Simulation summary

VIr2Pd (Ama2); DFT (r2SCAN); ħω_p (intraband, unscreened): 3.77 eV; smallest principal Drude plasma energy ħω_p: 3.08 eV; solar energy absorption of an opaque layer: 33 %; fraction of daylight transmitted by a 10-nm-thick film: 7 %; hyperbolic bandwidth: 0.00 eV; ⟨ε2^inter⟩ (800–2500 nm): 58
rhombohedral arsenic tritelluride, missing Te atom, site 6c at 0 0 0.22; r2SCAN+rVV10 with HSE06 band edges (remark: further charges may be stable); ε(2+/0) − Ev: 0.29 eV; Ec − ε(2+/0): 0.23 eV
Ba2OTe (P4/nmm), missing O atom, in the growth that favours it most; r2SCAN+rVV10 with HSE06 band edges (remark: further charges may be stable); formation energy ΔEf with the Fermi level at the center of the bandgap: -1.22 eV
NdFe3(BO3)4 (R32), at 300 K; r2SCAN+U; a-axis lattice thermal conductivity of a single 100 nm grain: 3.1 W/m·K; lattice thermal conductivity along the b axis within a single 100 nm grain: 3.1 W/m·K; lattice contribution to the thermal conductivity along c within one grain of size 100 nm: 3.6 W/m·K
CsTc2F11 (Ibam); DFT (r2SCAN); enthalpy of formation: -2.47 eV/atom
zinc-blende InAs (F-43m), In 3d5/2 core level; hybrid DFT (HSE06); core-electron binding energy (CEBE) measured from the VB top: 441.29 eV
Li3VTe4 (P-43m); DFT (LDA); hole effective mass (harmonic mean over directions): 0.977 m_e; C11: 21.74 GPa; C12: 2.74 GPa; C44: -1.14 GPa
Sc2Mn4SiGeC2 (Amm2), +6.75% shear strain between [100] and [001]; v2-sregTM; calculated band gap Eg: 0.00 eV
AgCr(PO4)2 (P-1); r2SCAN+U; mean Ag on-site force constant: 142 N/m; mean Cr on-site force constant: 428 N/m; mean P on-site force constant: 852 N/m; mean O on-site force constant: 326 N/m
LiTlRuCl6 (P312); r2SCAN+rVV10 shifted to the HSE06 gap; calculated offset of the absorption onset above the band gap: 0.03 eV; direct absorption edge (α = 10 μm⁻¹): 1.51 eV; absorption coefficient at 589 nm from direct transitions: 16 per μm; ideal solar cell efficiency η (thickness L = 0.5 μm, direct absorption): 25.7 %
α-quartz silicon dioxide (P3221), -2% biaxial strain in the (0001) plane; DFT (PBEsol); total energy per atom referenced to zero strain: 2.673 meV atom⁻¹; average of the two in-plane principal stresses (tension taken as positive): -1.723 GPa
Ba5SbP2 (Fmmm); BEEF-vdW; average DOS within approximately ±0.4 eV of the Fermi level: 0.569 states/eV per atom
film of SrSb2O6(10-12) (P-31m) on Si(100) (Fd-3m); r2SCAN+rVV10; work per unit area to separate the interface into two free surfaces: 2.34 J/m2; shortest film–substrate distance: 1.64 Å; dipole potential step across the interface: -0.211 eV
KAuBr2 (R-3m); r2SCAN+rVV10; average QTAIM atomic volume of K: 22.1 Å³; average QTAIM atomic volume of Au: 38.6 Å³; average QTAIM atomic volume of Br: 41.6 Å³
Hf2TiIrO8 (C2/m), -4.5% biaxial strain in the (001) plane; vdW-DF2; calculated band gap Eg: 0.00 eV
Sr3BiAlO6(010) surface (P21/c), O-terminated, with SrBi beneath, from the bulk band edges; DFT (r2SCAN); E_vac − E_CBM: 0.92 eV